DFT results

MgK2ZnH4F2 (space group I4/mmm)
functional: B3LYP
remark: doubtful: the cell and its end members may not have kept one structure
MgK2ZnF6–MgK2ZnH6 mixing energy (Fm-3m endmembers as reference): -19.43 meV per atom